First-principles data

## Cu$_{17}$O$_{18}$ (P-1)
r2SCAN+U+rVV10 results
unit cell volume (35 atoms): 365.8 Å³

## La$_{4}$Ga$_{3}$Sn (Pmm2)
GGA-PBEsol results
volume of the unit cell: 222.8 Å³
number of formula units Z: 1